With DFT-r2SCAN, we obtain for CdGa2O2 [P21/c] a unit-cell volume (20 atoms) of 316.2 Å³. Calculations on BiK3S4 [I-43m, no. 217] with DFT-PBE yield a unit-cell volume (Z = 2) of 493.0 Å³. Calculations on C20H14I2N4O2 [P-1, no. 2] with r2SCAN+rVV10 yield a unit-cell volume of 497.3 Å³, a number of atoms in the cell of 42 and a volume per atom of 11.84 Å³. Calculations on Hg2GeSiP4 [I-4] with DFT-r2SCAN yield a unit-cell volume of 347.7 Å³ and a number of formula units Z of 2. Calculations on Ga4In2O9 [P-3c1, no. 165] with DFT-r2SCAN yield a unit-cell volume of 318.9 Å³ and a number of atoms in the cell of 30. Calculations on fluorite-type NiSi2 with DFT-PBE yield a unit-cell volume (Z = 4) of 161.5 Å³. Calculations on ordered Pb2SnSe0.5S0.5Te2 [C2, no. 5] with DFT-r2SCAN yield a unit-cell volume of 769.2 Å³ and a number of atoms in the cell of 24. Calculations on Cu2Au3 [C2/m, no. 12] with EAM (force field) yield a unit-cell volume of 150.3 Å³ and a number of formula units Z of 2. Calculations on fluorite-type LuH2 with MACE-MPA-0 (machine-learned potential) yield a unit-cell volume of 125.7 Å³ and a number of formula units Z of 4. With DFT-r2SCAN, we obtain for V3W4Mo4 [I4/mmm] a unit-cell volume (Z = 2) of 331.3 Å³. With PET-OMAD-S (machine-learned potential), we obtain for SrSiH6 [R-3m, no. 166] a unit-cell volume (hexagonal axes, Z = 3) of 227.7 Å³. With DFT-PBE, we obtain for ZrNbO4 [P-4m2, no. 115] a unit-cell volume of 67.43 Å³ and a number of atoms in the cell of 6.